First-principles data

1. EuAgSn₃ [No. 107]: PBEsol+U unit-cell volume (10 atoms) 269.9 Å³
2. Ba₂Fe₂Al₂H₁₃ [No. 156]: DFT (r2SCAN) cell volume V 183.5 Å³, number of formula units Z 1
3. perovskite KCoF3 [Pm-3m]: DFT (r2SCAN) unit cell volume 66.50 Å³, number of formula units Z 1
4. Ga₂AlPTe₃ [No. 8]: DFT (r2SCAN) unit cell volume (14 atoms) 391.1 Å³